According to DFT (r2SCAN), Mg2ZrAu (space group C2/m) has an atomic volume of 20.9 Å^3/atom.
According to DFT (r2SCAN), Ca2NI (space group P63/mmc) (at 1.5 GPa) has an atomic volume of 22.2 Å^3/atom.